r²SCAN+rVV10 run on rhombohedral Ge6TiTe8 (R-3) finished: conventional cell volume (hexagonal axes, Z = 3) = 1382 Å³
r2SCAN meta-GGA run on monoclinic KLiMnO2 (C2/m) finished: conventional cell volume = 264.2 Å³, number of formula units Z = 4
DFT-LDA run on ferroelectric lithium metaniobate (R3c) finished: conventional cell volume (hexagonal axes, Z = 6) = 304.5 Å³
DFT (PBEsol) run on BaNi2Si (R3m) finished: conventional cell volume (hexagonal axes) = 235.5 Å³, number of atoms in the cell = 12
r2SCAN meta-GGA run on tetragonal AcAgF4 (P4/mmm) finished: conventional cell volume (6 atoms) = 101.7 Å³
DFT (PBEsol) run on CaMgS2 (Pmmn) finished: conventional cell volume (8 atoms) = 168.3 Å³
r2SCAN meta-GGA run on cadmium(II) telluride finished: conventional cell volume = 279.7 Å³, number of formula units Z = 4
r2SCAN meta-GGA run on hexagonal CaGaSn (P63/mmc) finished: conventional cell volume = 307.4 Å³, number of formula units Z = 4, volume per atom = 25.61 Å³
r²SCAN+D3 run on 1T-chromium ditelluride (remark: D3 may have made this false) finished: conventional cell volume = 77.13 Å³, number of atoms in the cell = 3
HSE06 hybrid DFT run on orthorhombic In3BP2As2 (Amm2) finished: conventional cell volume (16 atoms) = 369.1 Å³
r²SCAN+rVV10 run on orthorhombic magnesium orthogermanate (Imma) finished: conventional cell volume = 569.5 Å³, number of atoms in the cell = 56
DFT (PBEsol) run on hexagonal manganese bismuthide (P63/mmc) finished: conventional cell volume = 87.05 Å³, number of formula units Z = 2
r2SCAN meta-GGA run on TiSi2-type titanium digermanide finished: conventional cell volume (Z = 8) = 379.7 Å³, volume per atom = 15.82 Å³
DFT (PBE) run on Mn5Ir4Pd11B (P4/mmm) finished: conventional cell volume (Z = 1) = 306.6 Å³
LAK run on rhombohedral Na2PbHgCl6 (R3) finished: conventional cell volume (hexagonal axes) = 807.8 Å³, number of formula units Z = 3
r²SCAN+U+rVV10 run on beta-titanium(III) bromide finished: conventional cell volume (8 atoms) = 231.8 Å³
r2SCAN meta-GGA run on Hf6Ni16Si7 (Fm-3m) finished: conventional cell volume = 1451 Å³, number of formula units Z = 4, volume per atom = 12.51 Å³
DFT (PBEsol) run on monoclinic Ba3Be2As4 (C2/m) finished: conventional cell volume = 458.0 Å³, number of formula units Z = 2
r2SCAN meta-GGA run on monoclinic Mn4FeC2 (C2) finished: conventional cell volume (Z = 4) = 285.6 Å³, volume per atom = 10.20 Å³
r2SCAN meta-GGA run on orthorhombic Y6Ag2In (Immm) finished: conventional cell volume = 1020 Å³, number of formula units Z = 4, volume per atom = 28.34 Å³
PET-OMat-S (machine-learned potential) run on trigonal ScNaTe2 (P-3m1) finished: conventional cell volume (4 atoms) = 118.2 Å³
PET-MAD-S 1.6+D3(BJ) (machine-learned potential) run on rhombohedral ordered Cd0.4Hg0.6Se (R3m) finished: conventional cell volume (hexagonal axes, 30 atoms) = 867.4 Å³
r²SCAN+SOC run on tetragonal Ti2VBi (P4/mmm) finished: conventional cell volume (Z = 1) = 70.81 Å³, volume per atom = 17.70 Å³
DFT (PBEsol) run on tetragonal Cu4Fe3Ni (P-4m2) finished: conventional cell volume = 89.43 Å³, number of formula units Z = 1
r2SCAN meta-GGA run on β-triboron silicide finished: conventional cell volume = 651.5 Å³, number of atoms in the cell = 64
r²SCAN+rVV10 run on KZnHTe (P21/m) finished: conventional cell volume = 435.0 Å³, number of formula units Z = 4
AM05 run on orthorhombic Zn3STe2 (C222) finished: conventional cell volume (24 atoms) = 600.8 Å³
DFT (PBEsol) run on cubic hafnium(IV) silicate (F-43m) (remark: doubtful) finished: conventional cell volume (Z = 4) = 554.6 Å³
HSE06+D3 run on tetragonal InGaTe2 (I4/mcm) finished: conventional cell volume = 444.5 Å³, number of formula units Z = 4
r²SCAN+rVV10 run on trigonal NaLiCoS2 (P3m1) finished: conventional cell volume (Z = 1) = 86.65 Å³
r²SCAN+rVV10 run on Mg3MnTe4 (Pmn21) finished: conventional cell volume (Z = 2) = 526.4 Å³
revTPSS run on LiBiO3 (R-3) finished: conventional cell volume (hexagonal axes, Z = 6) = 379.0 Å³